According to HSE06, SnZrF6 (space group P2/c) has a computed band gap of 5.03 eV. According to an optimally tuned hybrid with spin-orbit coupling, Rb2TeSe4 (space group C2/m) has a computed band gap of 1.94 eV. According to r²SCAN, Co3Mn2 (space group I4/mmm) has a computed band gap of 0.00 eV. At the r²SCAN level, a (100)-oriented film of FeMgF4 (film thickness ca. 10 Å, Miller indices {110} referred to the underlying tetragonal lattice) (remark: doubtful: so small a gap may close between the k-points) shows a computed band gap of 0.07 eV. At the HSE06 level, GaInBP3 (space group Imm2) shows a computed band gap of 1.17 eV. At the HSE06 level, MgLaGeH (space group P4/nmm) shows a computed band gap of 0.00 eV. At the GFN1-xTB (tight binding) level, CSi7 (space group P3m1) (at 3 GPa) shows a computed band gap of 0.00 eV. According to HSE06, Rb2HgF4 (space group I4/mmm) has a computed band gap of 3.61 eV. At the HSE06 level, B2O3 (space group Cmcm) shows a computed band gap of 7.36 eV. Measurements on B2O3 (amorphous) find an optical gap of 7.2 eV. According to r²SCAN, SnCuAg2 (space group I-4m2) has a computed band gap of 0.00 eV. At the PBEsol level, ordered Ge0.5Si0.5O2 (100) (space group P-42_1m) (8.6 Å thick) shows a computed band gap of 2.91 eV. According to G0W0 with spin-orbit coupling, MoHg2O4 (space group Cmcm) has a computed band gap of 3.83 eV. At the PW91 level, Ni3RuSi2 (space group P-3m1) shows a computed band gap of 0.00 eV. According to HSE06, BPO4 (space group Cc) has a computed band gap of 9.05 eV. At the PBE level, rock-salt ZrC (space group Fm-3m) (+3% strain applied along the [110] axis) shows a computed band gap of 0.00 eV. At the r2SCAN+rVV10 level, Sn3Mo4Te8Cl6 (space group P312) shows a computed band gap of 0.94 eV.